Simulation summary

r2SCAN+rVV10 with HSE06 band edges run on YScO3(100) [Pnma]/CaHCl(001) [P4/nmm] junction finished: band offset VBM(film) − VBM(substrate) = -0.17 eV, band offset CBM(film) − CBM(substrate) = 1.21 eV
r2SCAN run on Mg2Pd9Zn in P4/mmm finished: reflectivity (450 nm) = 62 %, reflectivity (550 nm) = 59 %, reflectivity (633 nm) = 59 %, reflectivity (650 nm) = 60 %
v2-sregTM run on La2NiCu in Amm2, +2.25% shear strain between [100] and [001] finished: DOS within ~0.2 eV of EF = 0.998 states/eV per atom, mean Fermi velocity ⟨vF⟩ = 3.002 10⁵ m/s
r2SCAN+rVV10 run on SnAsTe3 in R3m finished: 4p orbital population per As atom (occupied states) = 3.0, normalized first moment of the occupied As 4p projected density of states about EF = -4.04 eV, 5s orbital population per Te atom (occupied states) = 1.8, normalized first moment of the occupied Te 5s projected density of states about EF = -11.10 eV, 5p orbital population per Te atom (occupied states) = 4.1, normalized first moment of the occupied Te 5p projected density of states about EF = -2.68 eV
r2SCAN run on Ba2Pt4ZnGa3 in P-4m2, no. 115 finished: DOS at the Fermi level (SOC included) = 0.48 per eV per atom
r2SCAN run on CePtAl in Pnma, no. 62 finished: Vzz(Al) = -1.11 ×10²¹ V/m², modulus of the aluminum nuclear quadrupole coupling e²Qq/h = 3.94 MHz, maximum aluminum nuclear quadrupole resonance (NQR) frequency = 1.18 MHz
PET-OMat-S (machine-learned potential) run on InGa3Al2N6 in P3m1, no. 156 finished: wavenumber of the lowest-lying optical phonon at the Brillouin zone centre (negative if imaginary) = 69.56 cm⁻¹, lattice thermal conductivity at room temperature, averaged over x, y and z = 68.32 W/mK, κL perpendicular to c at room temperature = 81.99 W/mK, c-axis lattice thermal conductivity at room temperature = 40.98 W/mK, direction-averaged lattice contribution to the thermal conductivity at room temperature with every element isotopically pure = 71.45 W/mK
HSE06 run on AgCdInS3 in C222_1, no. 20 finished: magnetization M = 0.00 μB per atom
r2SCAN run on TlTaWO6 in Ima2, no. 46, T/K = 300 finished: upper cut-off frequency enclosing 50% of the integrated spectral thermal conductivity κ(ω) = 102 cm⁻¹, upper cut-off frequency enclosing 90% of the integrated spectral thermal conductivity κ(ω) = 382 cm⁻¹
PBEsol + spin-orbit coupling run on A15 Nb3Ir finished: maximum phonon energy = 38 meV
r2SCAN run on RbHg(HF2)F4 in P-1, no. 2 finished: Vzz(Rb) = -4.07 ×10²¹ V/m², EFG asymmetry parameter η at the Rb site = 0.38, modulus of the rubidium nuclear quadrupole coupling e²Qq/h = 13.1 MHz, maximum rubidium nuclear quadrupole resonance (NQR) frequency = 6.72 MHz, EFG asymmetry parameter η at the H site = 0.03
r2SCAN + spin-orbit coupling run on MgGa2GeN4 in I-42m, no. 121, conduction electrons finished: thermopower S with 1e+18 carriers/cm³ at 600 K = -384 uV/K, thermopower S with 1e+19 carriers/cm³ at 600 K = -196 uV/K, thermopower S with 1e+20 carriers/cm³ at 600 K = -63 uV/K
r2SCAN run on Sr2AgSb in Fm-3m, no. 225 finished: heat of formation = -0.81 eV atom⁻¹
r2SCAN run on Al5N4As in R-3m, no. 166 finished: average volume per atom = 10.2 A^3/atom
r2SCAN run on Ra3Co(CN)3 in P6_3/m, no. 176 finished: 3d orbital population per Co atom (occupied states) = 7.8, Co 3d-band center vs. VBM (occupied states) = -2.07 eV, 2p orbital population per C atom (occupied states) = 2.7, C 2p-band center vs. VBM (occupied states) = -5.40 eV, 2p orbital population per N atom (occupied states) = 3.9, N 2p-band center vs. VBM (occupied states) = -5.11 eV
r2SCAN run on Sr5V3O12(O2) in P63/m, at 300 K finished: a-axis lattice thermal conductivity = 0.90 W/mK, κ_lat (b axis) = 0.90 W/mK, phonon thermal conductivity parallel to c = 1.6 W/mK